Formula & Symmetry & Method & Result \\
\hline
CaCu9In2 & R-3m & r2SCAN & n(Cu 3d) per atom summed over filled states 9.8; barycentre of the filled part of the Cu 3d band referenced to the Fermi energy -3.11 eV; n(In 5s) per atom summed over filled states 1.3; barycentre of the filled part of the In 5s band referenced to the Fermi energy -5.66 eV; n(In 5p) per atom summed over filled states 2.6; barycentre of the filled part of the In 5p band referenced to the Fermi energy -3.66 eV \\
RbLi2(BH4)3 & P6222, no. 180 & r2SCAN & n(Rb 4p) per atom summed over filled states 6.0; occupied Rb 4p band centre relative to the VBM -8.32 eV; n(B 2p) per atom summed over filled states 2.9; occupied B 2p band centre relative to the VBM -0.93 eV; n(H 1s) per atom summed over filled states 1.0; occupied H 1s band centre relative to the VBM -2.15 eV \\